DFT results

Crystal, Space group, Functional, DOS at EF [per eV per atom]
RaLa2Mn2O7, I4/mmm, r²SCAN+U, 0.081
Cr3S4-type tricobalt tetraselenide, -, r²SCAN, 0.10
orthorhombic Co₅Ni₇, "Cmmm, orthorhombic", r²SCAN, 0.80
orthorhombic ordered Ba₀.₅Sr₀.₅Ag₂, "Immm, orthorhombic", r²SCAN, 0.35
tetragonal Ti₁₅TaO₃₂, "P4̄m2, tetragonal", r²SCAN+U, 0.099
monoclinic ScMgHfZr₃, "P2₁/m, monoclinic", r²SCAN, 0.80
tetragonal MgAu₆Sb, "P4/mmm, tetragonal", r²SCAN, 0.34
NiPd2Pt6, C2/m, r²SCAN, 1.16
hexagonal Ca₃PdGa₃Sn₂, "P6̄2m, hexagonal", r²SCAN, 0.30
Mg2CuGa, Cmcm, r²SCAN, 0.31
monoclinic Ba₂CeYO₆, "P2₁/c, monoclinic", r²SCAN, 0.52
tetragonal CaNi₉Si₂, "I4₁/amd, tetragonal", r²SCAN, 0.86
tetragonal PdCu₂Zn, "P4/mmm, tetragonal", r²SCAN, 0.20
cubic Zr₆Ru₇Ga₁₆, "Fm3̄m, cubic", r²SCAN, 0.42
monoclinic Ni₅Cu₆, "C2/m, monoclinic", r²SCAN, 0.82
rhombohedral Cu₆AlO₈Cl, "R3̄m, rhombohedral", r²SCAN, 0.098
monoclinic Sr₃Mg₂Bi₄, "C2/m, monoclinic", r²SCAN+rVV10, 0.59
orthorhombic PuHgInSb, "Pmmm, orthorhombic", r²SCAN+rVV10, 0.68
Co2Rh3, C2/m, r²SCAN, 1.12
cubic Au₃ZrTe₄, "P4̄3m, cubic", r²SCAN+rVV10, 0.49
SrPd2Ge, P63/mmc, r²SCAN, 0.49
tetragonal Sr₂Pd₃CuAl₄, "P4̄m2, tetragonal", r²SCAN, 0.51
tetragonal Ba₂MgAu₇, "P4̄m2, tetragonal", r²SCAN, 0.43
tetragonal LaMoN₃, "P4mm, tetragonal", r²SCAN, 0.099